Computed values

We ran PBEsol with spin–orbit coupling on CaIrGe3 (space group I4mm) and found that its superconducting gap is 0.10 meV, its London penetration depth is 60 nm, its coherence length is 830 nm, its Sommerfeld coefficient with phonon enhancement is 5.8 mJ/(K² mol of formula units), its states of both spins at Fermi level is 0.33 per eV per atom and its plasma energy is 4.0 eV.

We ran PBEsol with spin–orbit coupling on 1T-RhTe₂ (space group P3̄m1) and found that its superconducting gap is 0.27 meV, its gap spread is 42 %, its London penetration depth is 49 nm, its coherence length is 320 nm, its Sommerfeld coefficient with phonon enhancement is 6.0 mJ/(K² mol of formula units) and its states of both spins at Fermi level is 0.53 per eV per atom.

When CaLaSn₂ (space group Amm2) is calculated with r²SCAN, the superconducting gap is 0.087 meV, the London penetration depth is 97 nm, the coherence length is 530 nm, the Sommerfeld coefficient with phonon enhancement is 9.6 mJ/(K² mol of formula units), the states of both spins at Fermi level is 0.70 per eV per atom and the plasma energy is 2.5 eV.

We ran r²SCAN on HfZr₅ (space group P6/mmm) and found that its superconducting gap is 0.11 meV, its London penetration depth is 63 nm, its coherence length is 560 nm, its Sommerfeld coefficient with phonon enhancement is 15 mJ/(K² mol of formula units), its states of both spins at Fermi level is 0.70 per eV per atom and its plasma energy is 3.8 eV.